calcium hafnate [R3̄], neutral hafnium vacancy, Hf-rich regime; DFT-r2SCAN; E_form 16.10 eV
Y9In3O2 [P-3m1], neutral O vacancy, 28-atom cell, from the pure elements; DFT-r2SCAN; E_form 6.68 eV
NaFr₂AsBr₆ [Fm3̄m], neutral francium vacancy, vs. pure elements, 40 atoms/cell; DFT-r2SCAN; E_form 5.21 eV
wurtzite CdTe [P63mc], neutral Te vacancy, 36-atom cell, Te-rich; DFT-PBEsol (remark: doubtful); E_form 2.59 eV
LaAuS2 [Pmma], neutral Au-on-La antisite, 32-atom cell, from the pure elements; DFT-PBEsol; E_form 7.06 eV
Pb₂AlLiO₆ [R3], neutral native oxygen interstitial, vs. pure elements, 40 atoms/cell; DFT (LDA) (remark: doubtful: it includes the strain energy of another functional's geometry); E_form 0.95 eV
InGeSe3 [P-31m], neutral Se vacancy, Se-rich; r2SCAN+rVV10; E_form 1.57 eV
MoTa₂ [I4/mmm], neutral antisite tantalum on the molybdenum sublattice, tantalum-rich, 27 atoms/cell; DFT-r2SCAN; E_form 0.21 eV
Ag₄Ba₄Si₂Te₉ [Pbam], neutral silicon vacancy, Si-rich regime; r2SCAN+rVV10; E_form 1.88 eV
FrSnBr3 [Pm-3m], neutral Fr interstitial, 35-atom cell, from the pure elements; DFT-PBEsol (remark: doubtful); E_form -0.12 eV
Pt₄YCa₃ [I4/mmm], neutral platinum vacancy, vs. pure elements, 32 atoms/cell; DFT-PBEsol; E_form 1.39 eV
La3Mg2Au3Tl [Amm2], neutral Tl vacancy, Tl-rich; DFT-r2SCAN; E_form 1.40 eV